Computed values

Formula & Space group & observed & Functional & Remark & Formation enthalpy [eV/atom] \\
\hline
ordered MgSe$_{0.2}$S$_{0.8}$ & #139 & - & r²SCAN & - & -1.62 \\
Sc$_3$Ti$_{13}$C$_8$ & #166 & - & r²SCAN & - & -0.67 \\
In2(CN2)3 & R-3c & - & HSE06 & - & 0.07 \\
Ni$_5$As$_4$ & #31 & - & r²SCAN+rVV10 & - & -0.28 \\
Mg$_3$Sn$_2$B$_4$ & #164 & - & r²SCAN+rVV10 & - & -0.09 \\
CaGeO3 & C2/c & CaGeO3 (triclinic, P-1): formation enthalpy = -1285.3 kJ/mol (298 K) & revTPSS & doubtful: it includes the strain energy of another functional's geometry & -2.28 \\
In$_3$Al$_2$P$_2$As$_3$ & #160 & - & r²SCAN & - & -0.47 \\
MgMn$_3$CrO$_8$ & #8 & - & r²SCAN+U & - & -2.15 \\